At the hybrid DFT (HSE06) level, Sr2IrRuFe2Ge4 in No. 21 (remark: doubtful: the cells may be in different spin or electronic states, so their differences needn't come from the stated change) shows a spin polarisation near the Fermi level of 24.27 %, a largest on-site spin moment of 3.203 μ_B and an energy relative to the composition-weighted average of SrRuFeGe2 and SrIrFeGe2 in their I-4m2 forms of -10.30 meV/atom.

According to r2SCAN+rVV10, CaLa2CBi in No. 123 has a DOS at EF of 0.48 per eV per atom.

At the hybrid DFT (HSE06) level, K2CuIBr6 in I4/mmm shows a calculated minimum direct band gap of 0.67 eV, a bandgap calculated with spin–orbit coupling (SOC) of 0.42 eV and a calculated spin-orbit-corrected direct band-gap energy of 0.53 eV.

At the r2SCAN+rVV10 level, a (101) slab of NaAcS2 in No. 141 shows a specific surface energy of 0.60 J/m2.